First-principles data

With HSE06 with spin-orbit coupling, we obtain for Te2SO7 [Pmn2_1, No. 31] an excess of the least direct gap over the band gap by HSE06 with spin-orbit coupling of 0.08 eV and a narrowing of HSE06's band gap by spin-orbit coupling of 0.18 eV.